First-principles data

r²SCAN predicts that BaPd2P4 in I4/mmm, no. 139 has a unit cell volume (Z = 2) of 279.3 Å³ and a volume per atom of 19.95 Å³.

PET-MAD-S 1.6 (machine-learned potential) gives SrCu2GeSb2 in P-3m1, no. 164 a unit cell volume (Z = 1) of 135.1 Å³.

r²SCAN predicts that NaCrF6 in R-3, no. 148 has a unit cell volume (hexagonal axes, Z = 3) of 327.6 Å³.

r²SCAN gives W2FeB2 in Immm, no. 71 a unit cell volume (Z = 2) of 103.4 Å³.

r2SCAN+rVV10 gives Ca12Mg6Sb4As2S9 in C2/m a unit cell volume (66 atoms) of 1620 Å³ and a volume per atom of 24.54 Å³.

r²SCAN gives Ca3Al3Sn2NbO14 in P321, no. 150 a unit cell volume (23 atoms) of 294.2 Å³ and a volume per atom of 12.79 Å³.

rVV10 predicts that Hf4TiS6Se4 in P3m1, no. 156 has a unit cell volume of 350.2 Å³, a number of formula units Z of 1 and a volume per atom of 23.34 Å³.

PBEsol predicts that Hf2NbVN4 in Cm, no. 8 has a unit cell volume (Z = 2) of 170.2 Å³.

r²SCAN gives YGaN2 in P-4m2, no. 115 a unit cell volume (Z = 1) of 58.88 Å³ and a volume per atom of 14.72 Å³.

r2SCAN+rVV10 predicts that AgNbCl6 in P312, no. 149 has a unit cell volume of 192.0 Å³ and a number of formula units Z of 1.

MS-PBEl gives NbO2 in Pa-3, no. 205 a unit cell volume of 130.2 Å³ and a number of formula units Z of 4.

r2SCAN+rVV10 gives Y4P2Se in R-3m a unit cell volume (hexagonal axes) of 528.4 Å³ and a number of atoms in the cell of 21.